First-principles data

Calculations on Ga₄AsPSb₂ (space group P1̄) with MACE-MPA-0 (machine-learned potential) yield an energy of mixing from Ga2PSb and Ga2AsSb in the C2/m structure of 3.852 meV/atom.